Calculated properties

With DFT-r2SCAN, we obtain for the Zr-Cu-Ga compound ZrCu3Ga (P21/m, no. 11) a density of states at the Fermi energy of 0.48 per eV per atom.

Calculations on H_i in Pb2NbO2(SeO3)2Cl (P21, no. 4) with r2SCAN with HSE06 band edges yield a (1+/1-) defect level above the top of the valence band of 2.93 eV and a (1+/1-) defect level below the bottom of the conduction band of 0.66 eV.

With DFT-r2SCAN, we obtain for the europium manganese hydride Eu2MnH6 (Fm-3m, no. 225) a formation energy per atom of -0.53 eV atom⁻¹.

With DFT-r2SCAN, we obtain for NaCuC2 (P4/mmm) an EFG tensor eigenvalue Vzz for Na of 1.87 ×10²¹ V/m², an asymmetry parameter η of the Na EFG tensor of 0.00, an absolute value of the nuclear quadrupole coupling constant of sodium of 4.69 MHz, a highest NQR transition frequency for Na of 2.35 MHz, an EFG tensor eigenvalue Vzz for Cu of -18.2 ×10²¹ V/m² and an asymmetry parameter η of the Cu EFG tensor of 0.00.